Al<sub>2</sub>Co<sub>5</sub>Cu (P3m1, #156)
functional: LDA
cell volume (Z = 1): 87.23 Å³

BaAuNpTe3 (Cmcm)
functional: r2SCAN+rVV10
cell volume: 779.8 Å³
number of atoms in the cell: 24

K2PdO3 (C2/m)
functional: PBEsol
cell volume: 332.3 Å³
number of formula units Z: 4
volume per atom: 13.85 Å³

SrPdP2O6 (R3)
functional: PBEsol
cell volume (hexagonal axes, 30 atoms): 482.8 Å³
volume per atom: 16.09 Å³

ZrSiSb (Cmcm)
functional: r2SCAN
cell volume (Z = 4): 248.2 Å³

CuO<sub>3</sub>Ta (R-3, #148)
functional: r2SCAN
cell volume (hexagonal axes, 30 atoms): 346.8 Å³

CaAsH (R3m)
functional: HSE06
cell volume (hexagonal axes, Z = 3): 172.7 Å³

hcp Ru (P63/mmc)
functional: PBEsol
cell volume: 26.69 Å³
number of atoms in the cell: 2

V2Mo5 (C2/m)
functional: OFR2
cell volume: 206.4 Å³
number of formula units Z: 2

Zn2Pb3S3Se2 (R-3m)
functional: r2SCAN
cell volume (hexagonal axes, Z = 3): 695.6 Å³
volume per atom: 23.19 Å³

Pd4As (P-421c)
functional: PBEsol
cell volume: 150.9 Å³
number of atoms in the cell: 10

AuO<sub>8</sub>P<sub>3</sub> (C2/m, #12)
functional: HSE06
cell volume: 323.2 Å³
number of formula units Z: 2

Eu<sub>2</sub>O<sub>2</sub>Se (P-3m1, #164)
functional: SevenNet-l3i5 (machine-learned potential)
cell volume: 97.19 Å³
number of atoms in the cell: 5

Bi<sub>2</sub>S<sub>2</sub>Se (Pnma, #62)
functional: rev-vdW-DF2
cell volume: 522.0 Å³
number of formula units Z: 4
volume per atom: 26.10 Å³

ScLuAl2O6 (R3)
functional: PBE
cell volume (hexagonal axes): 319.7 Å³
number of formula units Z: 3

Ag<sub>3</sub>Al<sub>4</sub>AuO<sub>8</sub> (Imm2, #44)
functional: SevenNet-l3i5 (machine-learned potential)
cell volume (32 atoms): 366.8 Å³

N<sub>4</sub>Si<sub>2</sub>Sn (Fd-3m, #227)
functional: r2SCAN
cell volume: 548.8 Å³
number of formula units Z: 8
volume per atom: 9.800 Å³

O<sub>5</sub>Ta<sub>2</sub> (I4/mmm, #139)
functional: LDA
cell volume (Z = 2): 255.5 Å³

AlTe<sub>2</sub> (P6<sub>3</sub>mc, #186)
functional: r2SCAN+D4
cell volume (6 atoms): 173.1 Å³
volume per atom: 28.85 Å³

CdNa<sub>2</sub>S<sub>4</sub>Sn (I-4, #82)
functional: HSE06
cell volume: 433.0 Å³
number of atoms in the cell: 16
volume per atom: 27.06 Å³

Al<sub>2</sub>Ni<sub>4</sub>ScTi (P4/mmm, #123)
functional: PET-OMat-S (machine-learned potential)
cell volume (8 atoms): 106.4 Å³
volume per atom: 13.29 Å³

Pb2In (I4/mmm)
functional: PBEsol
cell volume: 172.5 Å³
number of atoms in the cell: 6

Ir<sub>2</sub>MgTa (Fm-3m, #225)
functional: r2SCAN
cell volume (Z = 4): 247.8 Å³
volume per atom: 15.49 Å³

Pd<sub>6</sub>ScSn (P4/mmm, #123)
functional: r2SCAN
cell volume (Z = 1): 127.1 Å³
volume per atom: 15.89 Å³

AgInSn (P3m1, #156)
functional: PET-OMAD-S (machine-learned potential)
cell volume (3 atoms): 67.87 Å³

PtCoAl (I4mm)
functional: MACE-MPA-0 (machine-learned potential)
cell volume: 78.79 Å³
number of atoms in the cell: 6

ordered In<sub>0.5</sub>Ga<sub>0.5</sub>Bi (P4/mmm, #123)
functional: r2SCAN
cell volume: 109.9 Å³
number of atoms in the cell: 4

GeHfRu<sub>2</sub> (P4/mmm, #123)
functional: GAM
cell volume: 60.41 Å³
number of atoms in the cell: 4

AgPd<sub>5</sub>Se (P4/mmm, #123)
functional: r2SCAN+rVV10
cell volume: 111.7 Å³
number of formula units Z: 1

Fe<sub>4</sub>TaZn (F-43m, #216)
functional: PBEsol
cell volume: 289.7 Å³
number of formula units Z: 4
volume per atom: 12.07 Å³

AlO<sub>4</sub>Ta (I4<sub>1</sub>md, #109)
functional: HSE06
cell volume (24 atoms): 246.7 Å³
volume per atom: 10.28 Å³

Ac<sub>2</sub>NiPd (C2/m, #12)
functional: r2SCAN
cell volume (16 atoms): 429.4 Å³